Simulation summary

Ca4Tl3H2 (I4/mmm) was studied in r2SCAN+rVV10, where its net magnetic moment equals 0.00 μB/atom.

Within r²SCAN, CuGaSi2As4 (Pmn21) is found to have a net magnetic moment of 0.00 μB/atom.

Within PBE, UIr2Zn3 (P6/mmm) is found to have a net magnetic moment of 0.30 μB/atom.

Within r2SCANh, BC8N (R3m) is found to have a net magnetic moment of 0.00 μB/atom.

Within r²SCAN, AgAsH4S4 (C2) is found to have a net magnetic moment of 0.00 μB/atom.

Within r2SCAN+rVV10, RbI2Br (Pnma) is found to have a net magnetic moment of 0.00 μB/atom.

KCdAs (P4/nmm) was studied in r2SCAN+rVV10, where its net magnetic moment equals 0.00 μB/atom.

Within r²SCAN, SrNiGa3 (Cmcm) is found to have a net magnetic moment of 0.00 μB/atom.

Hg6(PF6)Te4F3 (P1) was studied in r²SCAN, where its net magnetic moment equals 0.00 μB/atom.

Li2Te (P-43m) was studied in r²SCAN, where its net magnetic moment equals 0.00 μB/atom.

RuGa3 (P42/mnm) was studied in r²SCAN, where its net magnetic moment equals 0.00 μB/atom.

Within r2SCAN+rVV10, Mn2TeO6 (P-31c) is found to have a net magnetic moment of 0.00 μB/atom.

Within r2SCAN+rVV10, LuTe3 (P4/nmm) is found to have a net magnetic moment of 0.00 μB/atom.

MnTcBr6 (P312) was studied in r2SCAN+U, where its net magnetic moment equals 0.25 μB/atom.

Ir3PtB (P3m1) was studied in r²SCAN, where its net magnetic moment equals 0.00 μB/atom.

NdRu2Ir2B4 (P42) was studied in r2SCAN+rVV10 (remark: 4f moments left out), where its net magnetic moment equals 0.00 μB/atom.